r²SCAN+rVV10 shifted to the HSE06 gap predicts that RbNaCd3S4 (Cm) has a theoretical absorption threshold measured from the band-gap energy of 0.21 eV, a threshold energy for direct absorption of 10 per micrometer of 3.49 eV, a direct absorption coefficient at 589 nm of 0.00 per μm and an ideal solar cell efficiency η (thickness L = 0.5 μm, direct absorption) of 11.6 %.